First-principles data

AlCuRuSc [#47] by r2SCAN meta-GGA => energy above hull 60 meV/atom, cohesive energy 4.96 eV/atom, states at Fermi level 0.48 per eV per atom, unenhanced Sommerfeld coefficient 4.52 mJ/(mol K²), density 6.67 g/cm³
Ga$_{2}$Pd$_{2}$ScLa [#164] by PBEsol+DMFT => electronic heat capacity coefficient γ 11.802 mJ/(mol K²)
PtZnCuO$_{4}$ [#74] by r2SCAN meta-GGA => vibrational entropy (50 K) 8.4 J/(mol K), vibrational entropy (100 K) 32.9 J/(mol K), vibrational entropy (200 K) 86.1 J/(mol K), vibrational entropy (298 K) 133.7 J/(mol K), vibrational entropy (600 K) 238.0 J/(mol K), vibrational entropy (1000 K) 323.4 J/(mol K)
Ti$_{3}$HfP$_{4}$ [#221] by PBEsol+DMFT => electronic heat capacity coefficient γ 14.032 mJ/(mol K²)
TlRb$_{2}$S$_{2}$ [#36] by r2SCAN+rVV10 => energy above hull 74 meV/atom, cohesive energy 2.97 eV/atom, states at Fermi level 0.15 per eV per atom, unenhanced Sommerfeld coefficient 1.75 mJ/(mol K²), density 4.45 g/cm³, formation energy with spin-orbit coupling -0.925 eV/atom
InNi$_{2}$ScN [#123] by PBEsol+DMFT => electronic heat capacity coefficient γ 8.715 mJ/(mol K²)
Sr$_{2}$BaTe$_{3}$ [#164] by DFT (PBEsol) => lowest optical phonon at the zone centre (negative if imaginary) 60.36 cm⁻¹, mean linear thermal expansion coefficient at 300 K 14.55 10⁻⁶/K, thermal expansion coefficient across the c axis at 300 K 14.71 10⁻⁶/K, thermal expansion coefficient along the c axis at 300 K 14.23 10⁻⁶/K, mean Grüneisen parameter at 300 K 1.399, heat capacity at constant pressure at 300 K 149.82 J/(mol K)
InKP$_{2}$O$_{7}$ [#14] by r2SCAN meta-GGA => isochoric heat capacity (50 K) 41 J/(mol K), isochoric heat capacity (100 K) 88 J/(mol K), isochoric heat capacity (200 K) 147 J/(mol K), isochoric heat capacity (298 K) 184 J/(mol K), isochoric heat capacity (600 K) 238 J/(mol K), isochoric heat capacity (1000 K) 260 J/(mol K)
Rh$_{3}$LaB$_{2}$ [#191] by r2SCAN meta-GGA => density at 300 K 9.41 g/cm³, static bulk modulus 208 GPa, bulk modulus at 0 K 204 GPa, bulk modulus at 300 K 199 GPa, heat capacity at constant pressure at 300 K 136.2 J/(mol K), specific heat at 300 K 0.291 J/(g K)
Ti5CN4 [I4/m] by r2SCAN, harmonic => ratio of the lowest phonon gap's upper edge to its lower (1 if there is no gap) by r2SCAN 1.48, zero-point energy by r2SCAN 75.5 meV per atom, vibrational entropy at 298 K by r2SCAN 145 J/(mol K)
Cu$_{2}$SiP$_{2}$ [#122] by r2SCAN meta-GGA => energy above hull 64 meV/atom, cohesive energy 3.99 eV/atom, states at Fermi level 0.03 per eV per atom, unenhanced Sommerfeld coefficient 0.35 mJ/(mol K²), density 4.61 g/cm³
cubic CuLaO$_{3}$ by PBEsol+DMFT => electronic heat capacity coefficient γ 3.365 mJ/(mol K²)
RuVP$_{2}$ [#26] by r2SCAN meta-GGA => energy above hull 55 meV/atom, cohesive energy 5.17 eV/atom, states at Fermi level 0.44 per eV per atom, unenhanced Sommerfeld coefficient 4.20 mJ/(mol K²), density 6.60 g/cm³
Heusler CuNi$_{2}$Sb (110), 4.2 Å thin film by PBEsol+DMFT => electronic heat capacity coefficient γ 13.080 mJ/(mol K²)
InAlO3 [P63/mmc] by r2SCAN, quasi-harmonic to first order, at constant pressure, with the electrons' part, if any => heat capacity at constant pressure at 300 K by r2SCAN 91.0 J/(mol K)
MoW$_{3}$S$_{8}$ [#187] by r2SCAN+rVV10 => volume at 300 K 18.25 Å³/atom, density at 300 K 6.85 g/cm³, static bulk modulus 41 GPa, bulk modulus at 0 K 40 GPa, bulk modulus at 300 K 38 GPa, heat capacity at constant pressure at 300 K 253 J/(mol K)
tau-phase Co$_{21}$U$_{2}$B$_{6}$ by r2SCAN meta-GGA => energy above hull 6 meV/atom, cohesive energy 5.26 eV/atom, states at Fermi level 0.84 per eV per atom, unenhanced Sommerfeld coefficient 57.1 mJ/(mol K²), density 10.05 g/cm³, formation energy with spin-orbit coupling -0.197 eV/atom
Al$_{2}$Y$_{6}$O [#225] by r2SCAN meta-GGA => lowest optical phonon at the zone centre (negative if imaginary) 48.32 cm⁻¹, mean linear thermal expansion coefficient at 300 K 11.28 10⁻⁶/K, mean Grüneisen parameter at 300 K 1.347, heat capacity at constant pressure at 300 K 220.41 J/(mol K), entropy at 298.15 K 323.55 J/(mol K)
Ga$_{2}$Ir$_{3}$V [#123] by r2SCAN meta-GGA => energy above hull 46 meV/atom, cohesive energy 5.79 eV/atom, states at Fermi level 0.39 per eV per atom, unenhanced Sommerfeld coefficient 5.46 mJ/(mol K²), density 15.35 g/cm³, formation energy with spin-orbit coupling -0.476 eV/atom
amorphous Ti82Ba18 oxide by r2SCAN+rVV10 (remark: a learned potential made the glass) => vibrational entropy at 300 K 2.31 k_B per atom, zero-point energy 70.8 meV/atom
GaRuGe [#216] by PBEsol+DMFT => electronic heat capacity coefficient γ 4.239 mJ/(mol K²)
ThB12 [Fm-3m], element: Th by r2SCAN, harmonic => ratio of the lowest phonon gap's upper edge to its lower (1 if there is no gap) by r2SCAN 1.73, zero-point energy by r2SCAN 112.2 meV per atom, vibrational entropy at 298 K by r2SCAN 112 J/(mol K), mean frequency of Th's vibrations by r2SCAN 143 cm⁻¹, mean force constant of Th by r2SCAN 306 N/m, root-mean-square displacement of Th along one axis at 0 K by r2SCAN 0.0232 Å
Ag$_{2}$PtPd [#22] by PBEsol+DMFT => electronic heat capacity coefficient γ 3.644 mJ/(mol K²)
TiPtSe3Te [Cm], at 1.5 GPa by PBEsol+DMFT => electronic heat capacity coefficient γ 2.466 mJ/(mol K²)